Simulation summary

formula; space group; theory; result
LiRbO6; #12; r²SCAN; unit cell volume (16 atoms) 222.4 Å³
Mg27Te16Se7S4; #216; r2SCAN+rVV10; "unit-cell volume 5020 Å³; number of atoms in the cell 216"
Au3Ni4; #139; GGA-PBEsol; unit-cell volume (14 atoms) 185.7 Å³
Zn3Cd3MgSe7; #160; LDA; "volume of the conventional unit cell (hexagonal axes) 1047 Å³; number of atoms in the cell 42; volume per atom 24.93 Å³"